formula & symmetry & theory & result & measured \\
\hline
Ba$_2$Cu$_4$O$_8$Y (Y124) & - & r2SCAN & density 6.15 g/cm³; energy above competing phases -10 meV/atom; cohesive energy 5.00 eV/atom; states at Fermi level 0.15 per eV per atom & density 6.1 g/cm³ \\
CsFeF4 & I-42m & r2SCAN+U & formation energy -2.70 eV per atom & - \\